Computed values

r²SCAN+rVV10 run on MgCa2Se3 (#9) (remark: doubtful: it includes the strain energy of another functional's geometry) finished: mixing enthalpy with respect to F-43m MgSe and F-43m CaSe = 17.04 meV/atom